DFT results

BiMg2VO6 in Pnma was studied in DFT-r2SCAN, where its elastic stiffness C11 equals 111 GPa, its elastic stiffness C12 equals 41.1 GPa, its elastic stiffness C13 equals 51.7 GPa, its elastic stiffness C22 equals 236 GPa, its elastic stiffness C23 equals 51.3 GPa and its elastic stiffness C33 equals 184 GPa.

Within r2SCAN's bands fitted to HSE06's (with spin-orbit coupling), GeSb2Te in R3m (temperature: 600, bands: hse06, carriers: electrons, doping: 19) is found to have a band gap used in the calculation (HSE06 with spin-orbit coupling) of 0.12 eV.

Within DFT-r2SCAN, Ca3IrZn2 in Pnma is found to have a plasma frequency of 2.35 eV, a v_F,rms of 3.03 ×10⁵ m/s, a ρ_0 × λ of 29.0 ×10⁻¹⁶ Ω m², a smallest principal plasma frequency of 1.78 eV, a largest intraband plasma frequency of 3.12 eV and a product of resistivity and electron mean free path along the most favourable axis of 18.0 ×10⁻¹⁶ Ω m².

CuAlTe2 in Pm was studied in r2SCAN+rVV10 shifted to the HSE06 gap, where its calculated optical absorption onset relative to E_g equals 0.76 eV, its direct absorption onset at α = 10 μm⁻¹ equals 3.24 eV, its direct absorption coefficient at 589 nm equals 0.61 per μm and its ideal solar cell efficiency for a 0.5 μm thick absorber with direct absorption only equals 14.8 %.

P63/mmc Mg(0001) on P21/c La2Si2O7(011) was studied in r2SCAN+rVV10 (remark: this method failed a lab check: work of separation), where its work of separation (WoS) equals 0.665 J m⁻².

Within DFT-r2SCAN, MgCuAu6 in P4/mmm is found to have a Cu 3d orbital occupancy per atom of 9.8, a band center ε_3d − E_F of occupied Cu states of -2.29 eV, an Au 5d orbital occupancy per atom of 9.8 and a band center ε_5d − E_F of occupied Au states of -4.78 eV.

Within DFT-r2SCAN, LiCaAl3N4 in I4_1/a is found to have a basal-plane hole effective mass of 1.6 mₑ and an effective mass of holes in the c direction of 1.6 mₑ.

Within r2SCAN+rVV10, KPaSe2S in P4/mmm is found to have a volume of 31.1 Å³/atom.